Calculated properties

[r²SCAN] W2TiTaSi4C8 (space group Cm): volume of the conventional unit cell = 376.0 Å³, number of atoms in the cell = 32, volume per atom = 11.75 Å³